r2SCAN+rVV10 gives Ag1 I1 Sb1 [#2] an E<sub>exfol</sub> of 17.1 meV/Å², an exfoliation energy per atom of 88 meV per atom and a monolayer ionization energy of 5.92 eV.